Calculated properties

monoclinic GeO<sub>8</sub>Pb<sub>2</sub>Si (C2/m)
functional: HSE06 hybrid DFT
conventional cell volume: 264.0 Å³
number of formula units Z: 2
volume per atom: 11.00 Å³

tetragonal Li<sub>5</sub>N<sub>2</sub> (I4<sub>1</sub>/amd)
functional: r2SCAN meta-GGA
volume of the unit cell (28 atoms): 311.4 Å³

Ba4NiBiO8 (Cmmm)
functional: GGA-PBEsol
volume of the conventional unit cell: 438.4 Å³
number of formula units Z: 2
volume per atom: 15.66 Å³

GeSe2 (P41212)
functional: PET-MAD-S 1.6 (machine-learned potential)
unit cell volume (Z = 4): 330.7 Å³

scheelite-type LuO<sub>4</sub>V (I4<sub>1</sub>/a)
functional: optB86b-vdW
volume of the unit cell: 274.2 Å³
number of atoms in the cell: 24
volume per atom: 11.42 Å³

rhombohedral F<sub>3</sub>Sn (R-3c)
functional: r2SCAN+rVV10
cell volume (hexagonal axes, 24 atoms): 462.0 Å³

trigonal AsHNaRb (P3m1)
functional: PET-OMat-S (machine-learned potential)
volume of the conventional unit cell (4 atoms): 110.5 Å³

rhombohedral In<sub>4</sub>TbTe<sub>5</sub> (R-3m)
functional: r2SCAN+rVV10
unit cell volume (hexagonal axes): 941.7 Å³
number of formula units Z: 3